compound  space group  functional  result
HfMn3Co3Ni  R-3m  r²SCAN  unit cell volume (hexagonal axes) 309.6 Å³; number of formula units Z 3
Ba2SrO3  Cmcm  DFT-LDA  unit cell volume (24 atoms) 436.5 Å³
ZnTe  R3m  SevenNet-0+D3(BJ) (machine-learned potential)  unit cell volume (hexagonal axes, Z = 15) 846.7 Å³
Ga2AlP2Sb  I-4m2  DFT-LDA  unit cell volume 267.3 Å³; number of formula units Z 2
Au2InGa2  P63/mmc  r²SCAN  unit cell volume 201.8 Å³; number of atoms in the cell 10
C2H6ISb  Pbca  HSE06+D3  unit cell volume 1222 Å³; number of atoms in the cell 80
Na2LuBiS4  R-3m  r2SCAN+rVV10  unit cell volume (hexagonal axes, 24 atoms) 535.7 Å³
L12 TaRh3  Pm-3m  r2SCAN+rVV10  unit cell volume 57.59 Å³; number of formula units Z 1
Ba2Ta6O15(TeO3)2  C2/m  r²SCAN  unit cell volume (62 atoms) 910.8 Å³
Rb2U3O10  I4/mmm  r²SCAN  unit cell volume 459.6 Å³; number of atoms in the cell 30; volume per atom 15.32 Å³
ZrSiO4  P21/c  GGA-PBEsol  unit cell volume (12 atoms) 120.3 Å³; volume per atom 10.03 Å³
Pt3S2Se2Te2  Cm  GGA-PBEsol  unit cell volume 370.3 Å³; number of formula units Z 2
Ru3RhAl4  Im-3m  GGA-PBEsol  unit cell volume (16 atoms) 210.5 Å³
MoCoSi  F-43m  PET-OMat-S (machine-learned potential)  unit cell volume 170.6 Å³; number of formula units Z 4; volume per atom 14.22 Å³
BaCuZn2  R3m  rSCAN  unit cell volume (hexagonal axes) 283.1 Å³; number of atoms in the cell 12; volume per atom 23.59 Å³
ZrWN  P3m1  WC  unit cell volume (Z = 1) 41.42 Å³; volume per atom 13.81 Å³
K2NiF4-type Ba2RuO4  I4/mmm  GGA-PBE  unit cell volume 219.8 Å³; number of atoms in the cell 14
inverse spinel MgGa2O4  Imma  MACE-MPA-0 (machine-learned potential)  unit cell volume 294.0 Å³; number of atoms in the cell 28
Ba3TiZr2O9  P-3m1  vdW-DF3-opt2  unit cell volume (Z = 1) 212.0 Å³
TaNb2Ru3  Pmma  r²SCAN  unit cell volume 189.5 Å³; number of formula units Z 2
La7Cu  P-6m2  r²SCAN  unit cell volume (Z = 1) 286.9 Å³
Ni8Cr2O11  P-1  r2SCAN+U  unit cell volume (21 atoms) 198.7 Å³; volume per atom 9.460 Å³
NdPm2SmN4  P2/m  r²SCAN  unit cell volume (Z = 1) 133.0 Å³; volume per atom 16.62 Å³
In2B3N4As  Imm2  r2SCAN+D3(BJ)  unit cell volume (20 atoms) 229.2 Å³; volume per atom 11.46 Å³